DFT results

Cs₂Co₃S₄ (space group Ibam) by r2SCAN -> unit cell volume (Z = 4) 884.2 Å³
CsRb₂BiF₆ (space group R3) by PBEsol -> unit cell volume (hexagonal axes, Z = 3) 701.5 Å³, volume per atom 23.38 Å³
ZrTi5N6 (space group C2/m) by PET-OMat-S (machine-learned potential) -> unit cell volume (Z = 2) 242.1 Å³
NdOF (space group Pnma) by r2SCAN+rVV10 -> unit cell volume 164.9 Å³, number of atoms in the cell 12, volume per atom 13.74 Å³
HfAg (space group P4/nmm) by PET-OMAD-S (machine-learned potential) -> unit cell volume 75.32 Å³, number of formula units Z 2
Si2GeSn (space group P-4m2) by PBEsol -> unit cell volume 96.35 Å³, number of formula units Z 1
Cd₂SeTe (space group P4/mmm) by LDA -> unit cell volume 96.22 Å³, number of formula units Z 1, volume per atom 24.05 Å³
BAlN₂ (space group P-6m2) by rSCAN -> unit cell volume 38.67 Å³, number of formula units Z 1